DFT results

Calculations on CuSrTeF(102) [P4/nmm, #129] with r²SCAN+rVV10 yield a specific surface energy of 0.50 J/m2. Calculations on ZrNiAl-type AlPdTb(10-10) (Tb-terminated, with Pd beneath) with r²SCAN yield a specific surface energy of 1.45 J/m2. With r²SCAN, we obtain for ZrLi2N2(0001) [P-3m1, #164] a specific surface energy of 0.54 J/m2. Calculations on Cs2S2O6(10-10) [P63mc, #186] (terminated by half a plane of Cs, with O beneath) with r²SCAN yield a specific surface energy of 0.20 J/m2. Calculations on the (001) surface of BiMoO4F [C2/m] (ending in Bi over O2F) with r²SCAN yield a specific surface energy of 0.33 J/m2. Calculations on the (11-1) surface of Hf8C2N3 [C2/m] with r²SCAN yield a specific surface energy of 2.35 J/m2. Calculations on RhLa2As2(11-20) [P63/mmc, #194] (film 4.2 angstroms in thickness) with PBEsol yield a specific surface energy of 1.08 J/m2. With r²SCAN, we obtain for Ga15FeSi16O48(10-11) [P31m, #157] a specific surface energy of 1.23 J/m2. Calculations on AlCo3Fe2(131) [Cmmm, #65] with r²SCAN yield a specific surface energy of 2.61 J/m2. Calculations on Al3Co4Ta(100) [I4/mmm, #139] (film 10.2 angstroms in thickness) with r²SCAN+rVV10 (remark: doubtful: it includes the strain energy of another functional's geometry) yield a specific surface energy of 2.67 J/m2. Calculations on Ga4CoCa(001) [Pmma, #51] (film 20.3 angstroms in thickness) with SG4 (remark: doubtful: it includes the strain energy of another functional's geometry) yield a specific surface energy of 1.09 J/m2. Calculations on the (013) surface of Tb6RhCd5 [Immm] with r²SCAN yield a specific surface energy of 1.10 J/m2. With r²SCAN+rVV10, we obtain for SiBr2Cl2(011) [P21/c, #14] a specific surface energy of 0.09 J/m2. With r²SCAN, we obtain for the (0001) surface of LaY [R3m] a specific surface energy of 0.71 J/m2. With r²SCAN, we obtain for Ag3P11(010) [Cm, #8] a specific surface energy of 0.50 J/m2. With r²SCAN, we obtain for WP(10-10) [P-6m2, #187] a specific surface energy of 2.25 J/m2. With r²SCAN, we obtain for Tl3Ce5(211) [I4/mcm, #140] (Ce-terminated, with Ce beneath) a specific surface energy of 0.92 J/m2. Calculations on NiSe(001) [P42/mnm, #136] (film 10.7 angstroms in thickness) with r²SCAN yield a specific surface energy of 0.81 J/m2. With EAM (force field), we obtain for the (110) surface of FeCoNi3 [Cmcm] (13.8 Å film) a specific surface energy of 2.03 J/m2. With r²SCAN, we obtain for the (010) surface of ScZr5Rh6 [Cmmm] (6.9 Å film) a specific surface energy of 1.56 J/m2. Calculations on Zn3Sb2(100) [C2/m, #12] (Zn-terminated, with Sb beneath) with r²SCAN+rVV10 yield a specific surface energy of 0.65 J/m2. With r²SCAN, we obtain for the (001) surface of HgZn4Ga16Ge3As24 [P2] a specific surface energy of 0.61 J/m2. Calculations on Ga6Co5(001) [Immm, #71] with r²SCAN yield a specific surface energy of 1.47 J/m2. With r²SCAN, we obtain for MgB2C2(100) [Pnnm, #58] a specific surface energy of 1.51 J/m2. With r²SCAN, we obtain for HfMgN2(10-14) [R-3m, #166] a specific surface energy of 1.36 J/m2. Calculations on LiNbO3-type SnZnO3(11-20) with r²SCAN yield a specific surface energy of 1.57 J/m2. With r²SCAN+rVV10, we obtain for Ba3SiS5(100) [Pnma, #62] (Ba-terminated, with S and 2 S beneath) a specific surface energy of 0.66 J/m2. Calculations on In4AgLa5(110) [P4/mmm, #123] (film 10.4 angstroms in thickness) with HSE12 (remark: doubtful: it includes the strain energy of another functional's geometry) yield a specific surface energy of 0.78 J/m2. With r²SCAN, we obtain for antiperovskite CuCo3N(210) a specific surface energy of 1.98 J/m2. With r²SCAN+rVV10, we obtain for the (0001) surface of BiGeTe3 [P-31m] a specific surface energy of 0.14 J/m2. With r²SCAN, we obtain for AlPt3U2(310) [C2/m, #12] a specific surface energy of 1.23 J/m2. Calculations on Ga2Ni2YMg(10-10) [P-3m1, #164] (film 3.6 angstroms in thickness) with SevenNet-l3i5 (machine-learned potential) yield a specific surface energy of 1.30 J/m2.